Formula & Space group & Functional & Result \\
\hline
Cu$_{4}$SSb$_{4}$Se$_{3}$Te$_{4}$ & Pm, #6 & rev-vdW-DF2 & unit cell volume 409.3 Å³; number of atoms in the cell 16; volume per atom 25.58 Å³ \\
BiCuTiO4 & Cmme & r²SCAN+rVV10 & unit cell volume (Z = 4) 363.7 Å³ \\